monoclinic Mn₃Ga₂Al₂ (C2/m)
functional: HISS
remark: other calculations of this phase find no net moment
net moment per formula unit: 10.69 μB

tetragonal W₂CoAl₅ (P4/mmm)
functional: LAK
remark: another spin order may be lower
total spin moment: 1.98 μB/formula unit